First-principles data

InZrF5 (space group C2/c)
functional: DFT-r2SCAN
energy above hull: 75 meV/atom
cohesive energy: 5.14 eV/atom
density: 3.88 g/cm³

Bi2VSe4 (space group C2/m, #12)
functional: r2SCAN+rVV10
energy above hull: 39 meV/atom
cohesive energy: 3.57 eV/atom
density: 7.16 g/cm³
formation energy with spin-orbit coupling: -0.525 eV/atom